DFT results

r2SCAN+U run on W(PO4)F [C2/c] finished: W spin moment magnitude (with SOC) = 0.94 μ_B
r2SCAN run on Hf2ZrCo2 [P4/mbm] finished: Co spin moment magnitude (with SOC) = 1.07 μ_B
r2SCAN+U run on trigonal CePaMoO6 [P-31c, trigonal] finished: Ce spin moment magnitude (with SOC) = 0.24 μ_B, Mo spin moment magnitude (with SOC) = 1.63 μ_B, total spin moment M_spin with spin–orbit coupling (SOC) = 2.99 μB per formula unit
r2SCAN run on tetragonal PuPd6Au [P4/mmm, tetragonal] finished: Pu spin moment magnitude (with SOC) = 3.88 μ_B
r2SCAN run on Hf2CoSn2 [C2/m] finished: Co spin moment magnitude (with SOC) = 1.01 μ_B
r2SCAN run on trigonal CaAlTeO6 [P-31c, trigonal] finished: O spin moment magnitude (with SOC) = 0.15 μ_B, total spin moment M_spin with spin–orbit coupling (SOC) = 1.00 μB per formula unit
r2SCAN+U run on HgMnTeO6 [P312] finished: Mn spin moment magnitude (with SOC) = 2.63 μ_B, total spin moment M_spin with spin–orbit coupling (SOC) = 3.00 μB per formula unit
r2SCAN+rVV10 run on triclinic PdIBr4 [P-1, triclinic] finished: Pd spin moment magnitude (with SOC) = 0.50 μ_B
r2SCAN+U run on rhombohedral Gd6PuO12 [R-3, rhombohedral] finished: Gd spin moment magnitude (with SOC) = 6.80 μ_B, Pu spin moment magnitude (with SOC) = 2.00 μ_B
r2SCAN run on tetragonal Hf2ZrPd3 [P4/mmm, tetragonal] finished: Zr spin moment magnitude (with SOC) = 0.33 μ_B, total spin moment M_spin with spin–orbit coupling (SOC) = 0.46 μB per formula unit
r2SCAN+rVV10 run on tetragonal Cu6MnTaTe8 [P-4m2, tetragonal] finished: Mn spin moment magnitude (with SOC) = 3.62 μ_B
r2SCAN+U run on monoclinic SrNiPuO6 [C2/c, monoclinic] finished: Ni spin moment magnitude (with SOC) = 0.97 μ_B, Pu spin moment magnitude (with SOC) = 1.13 μ_B
r2SCAN+rVV10 run on monoclinic Tl2PuBr2Cl4 [C2/m, monoclinic] finished: Pu spin moment magnitude (with SOC) = 3.68 μ_B, total spin moment M_spin with spin–orbit coupling (SOC) = 3.86 μB per formula unit
r2SCAN+rVV10 run on monoclinic NpTe2Br2 [C2/m, monoclinic] finished: Np spin moment magnitude (with SOC) = 3.30 μ_B
r2SCAN run on rhombohedral NiPt12Cu6 [R-3, rhombohedral] finished: Ni spin moment magnitude (with SOC) = 0.63 μ_B, total spin moment M_spin with spin–orbit coupling (SOC) = 0.86 μB per formula unit
r2SCAN+rVV10 run on BaGdAgPo3 [Cmcm] finished: Gd spin moment magnitude (with SOC) = 7.01 μ_B
r2SCAN run on tetragonal NiOTe [P4/nmm, tetragonal] finished: Ni spin moment magnitude (with SOC) = 1.37 μ_B
r2SCAN run on rhombohedral Rb2AgPu3O12 [R-3m, rhombohedral] finished: Pu spin moment magnitude (with SOC) = 0.96 μ_B, total spin moment M_spin with spin–orbit coupling (SOC) = 0.96 μB per formula unit
r2SCAN+rVV10 run on tetragonal GdSbO2Br2 [P4mm, tetragonal] finished: Gd spin moment magnitude (with SOC) = 6.83 μ_B
r2SCAN run on CoRhPt2 [Cmmm] finished: Co spin moment magnitude (with SOC) = 2.23 μ_B, Rh spin moment magnitude (with SOC) = 0.38 μ_B, Pt spin moment magnitude (with SOC) = 0.28 μ_B, total spin moment M_spin with spin–orbit coupling (SOC) = 3.03 μB per formula unit
r2SCAN+rVV10 run on monoclinic AgCrTe4 [P2/m, monoclinic] finished: Cr spin moment magnitude (with SOC) = 3.10 μ_B
r2SCAN+U run on rhombohedral BiIn2CrO6 [R3, rhombohedral] finished: Cr spin moment magnitude (with SOC) = 2.47 μ_B
r2SCAN run on trigonal AmSiBO5 [P3_1, trigonal] finished: Am spin moment magnitude (with SOC) = 5.26 μ_B, total spin moment M_spin with spin–orbit coupling (SOC) = 5.83 μB per formula unit
r2SCAN run on tetragonal BaCuAmO2(BO3) [P4bm, tetragonal] finished: Cu spin moment magnitude (with SOC) = 0.42 μ_B, Am spin moment magnitude (with SOC) = 5.29 μ_B